compound	symmetry	functional	result
InAl3N2As2	P3m1, trigonal	r²SCAN	unit cell volume 139.2 Å³; number of formula units Z 1; volume per atom 17.40 Å³
Y4Co	Fdd2, orthorhombic	r²SCAN	unit cell volume (Z = 8) 1179 Å³
W6IrNi	Pm-3, cubic	LDA	unit cell volume (8 atoms) 117.6 Å³
TiNbO3(PO4)	Pc	HSEsol	unit cell volume 222.6 Å³; number of atoms in the cell 20
AlBAs2	Pmm2	rev-vdW-DF2	unit cell volume (8 atoms) 173.9 Å³
CuYTe2	R3m	LDA	unit cell volume (hexagonal axes, Z = 3) 357.4 Å³; volume per atom 29.79 Å³
Zr4Pd2Bi5Sb	Fmm2	r²SCAN	unit cell volume (48 atoms) 1152 Å³
CaFe4Sb12	Im-3	r2SCAN0	unit cell volume (34 atoms) 808.5 Å³
InSrH3	Pm-3m, cubic	GGA-PBEsol	unit cell volume (Z = 1) 73.49 Å³
TiMnSb	P4/nmm, tetragonal	r²SCAN	unit cell volume 110.8 Å³; number of atoms in the cell 6
Sc6FeAs2	P-62m, hexagonal	r²SCAN	unit cell volume 179.7 Å³; number of formula units Z 1
HfTeSe4	C2/m, monoclinic	HSE06+D3	unit cell volume (12 atoms) 323.0 Å³
Sr3Ca12La	P4/mmm	r²SCAN	unit cell volume (Z = 1) 728.5 Å³
AlB5N6	P-62m, hexagonal	rVV10	unit cell volume (12 atoms) 117.3 Å³
bismuth tungstate (Bi2WO6)	Aea2, orthorhombic	r2SCAN+rVV10	unit cell volume (36 atoms) 491.0 Å³
ScRuNiZn	Pmmm, orthorhombic	optPBE-vdW	unit cell volume 58.08 Å³; number of formula units Z 1
Ge3Si	P3m1, trigonal	GGA-PBE	unit cell volume 183.2 Å³; number of formula units Z 2; volume per atom 22.90 Å³
C15 NbCo2	Fd-3m, cubic	HSE	unit cell volume 294.5 Å³; number of formula units Z 8
GeRuO3	P-3m1, trigonal	r²SCAN	unit cell volume 116.5 Å³; number of formula units Z 2
CsRbK2Na4Se4	I4mm, tetragonal	HSE	unit cell volume 743.6 Å³; number of formula units Z 2
Sr2Zr3O8	C2/m, monoclinic	LC-ωPBE	unit cell volume 397.9 Å³; number of atoms in the cell 26
Y2NiZn	P4/mmm, tetragonal	SevenNet-0 (machine-learned potential)	unit cell volume (Z = 1) 85.12 Å³
low cristobalite (silica)	-	GGA-PBEsol	unit cell volume (Z = 4) 179.2 Å³; volume per atom 14.93 Å³
Ba3TaNbCrO9	P3m1	GGA-PBEsol	unit cell volume (Z = 1) 194.6 Å³